{"formula": "Ti₃Pd₅", "sg": "P4/mmm, tetragonal", "case": "uniaxial strain ∥ [100]: -2.4%", "xc": "WC", "density of electronic states g(E) within roughly 0.2 eV on either side of the Fermi level [states/eV per atom]": 0.736}
{"formula": "Pt₃Sb", "sg": "I4/mmm, tetragonal", "case": "free carriers (electrons)", "xc": "r²SCAN with spin–orbit coupling", "remark": "The undoped crystal's own electrons and holes change the coefficient by 10 μV/K or more up to 10²¹ per cm³ at 300 K, up to 10²¹ at 600 K and up to 10²¹ at 900 K, and the second set's often at heavier doping and lower temperature too. Those values hang on the overlap, and on giving electrons and holes the same relaxation time. HSE06 gives these bands no gap", "S (900 K, doping 1e+18 cm⁻³) [μV K⁻¹]": -7, "S (900 K, doping 1e+19 cm⁻³) [μV K⁻¹]": -7, "S (900 K, doping 1e+21 cm⁻³) [μV K⁻¹]": -15}
{"formula": "Pd₂AuCu₃", "sg": "P4/mmm, tetragonal", "xc": "PBEsol", "density of electronic states g(E) within roughly 0.2 eV on either side of the Fermi level [states/eV per atom]": 0.279}
{"formula": "Ag₂CuP₄O₁₂", "sg": "C2/c, monoclinic", "xc": "HSE06", "maximum absolute site-projected moment within Cu spheres [μ_B]": 0.80}
{"formula": "Mo₂AlC MAX phase", "xc": "r2SCAN", "average partial charge on molybdenum by Bader partitioning [e]": 0.38, "average partial charge on aluminum by Bader partitioning [e]": 0.68, "average partial charge on carbon by Bader partitioning [e]": -1.43}
{"formula": "ordered Hf₀.₈Zr₀.₂N", "sg": "I4/m, tetragonal", "xc": "r2SCAN", "electronic density of states N(E_F) with SO coupling [per eV per atom]": 0.30, "cohesive energy per atom with spin-orbit coupling (SOC) [eV atom⁻¹]": 7.25}
{"formula": "Ra₂HgSn", "sg": "Pmma, orthorhombic", "xc": "HSE06", "calculated bandgap energy [eV]": 0.00}
{"formula": "C₆H₈NNaO₅", "sg": "Ima2, orthorhombic", "xc": "r²SCAN with spin–orbit coupling", "electronic band gap at the r2SCAN+SOC level [eV]": 2.10}
{"formula": "Sc₂O₂Se", "sg": "P6₃/mmc, hexagonal", "case": "at T = 300 K", "xc": "r2SCAN", "lattice thermal conductivity along the a axis [W m⁻¹ K⁻¹]": 14, "κ_L,b [W m⁻¹ K⁻¹]": 14, "phonon thermal conductivity parallel to c [W m⁻¹ K⁻¹]": 13}
{"formula": "BaBi2Se4", "sg": "Cmcm", "xc": "r²SCAN+rVV10", "modulus of elasticity in shear [GPa]": 21.0, "Young's modulus E [GPa]": 55.5, "transverse contraction ratio": 0.32, "crystallographic density D_x [g/cc]": 6.77, "bulk modulus −V(∂P/∂V) [GPa]": 51.8, "elastic anisotropy index Aᵁ": 0.90}
{"formula": "NaSn2Cl5", "sg": "Pnnm", "xc": "r²SCAN+rVV10", "B/G": 1.73, "speed of longitudinal sound waves [km s⁻¹]": 3.03, "transverse elastic wave velocity v_t [km s⁻¹]": 1.73, "mean sound speed [km s⁻¹]": 1.92, "θ_D [K]": 193, "κ_ph,min [W m⁻¹ K⁻¹]": 0.41}
{"formula": "CrFe₅Ga₂", "sg": "I4/mmm, tetragonal", "xc": "PBEsol", "E_f [eV atom⁻¹]": -0.07}
{"formula": "Ag₂WSe₄", "sg": "I-42m, tetragonal", "xc": "r²SCAN and r²SCAN+rVV10", "remark": "signs depend on the cell's orientation", "lattice-mediated part of the Pockels coefficient r41 [pm/V]": 0.64, "lattice-mediated part of the Pockels coefficient r63 [pm/V]": 0.48}
{"formula": "SrLaMnO₄", "sg": "Cmcm, orthorhombic", "xc": "r²SCAN+U", "fractional change in magnetic moment per fractional change in volume": 0.22, "bulk modulus −V(∂P/∂V) [GPa]": 146}
{"formula": "BaPd₂S₄", "sg": "P2₁/m, monoclinic", "case": "at T = 600 K", "xc": "r2SCAN", "phonon frequency below which 50% of the heat is carried [1/cm]": 41, "phonon frequency below which 90% of the heat is carried [1/cm]": 141}
{"formula": "Na₂Li₂RhO₄", "sg": "C2/m, monoclinic", "xc": "r2SCAN", "E_f [eV atom⁻¹]": -1.58}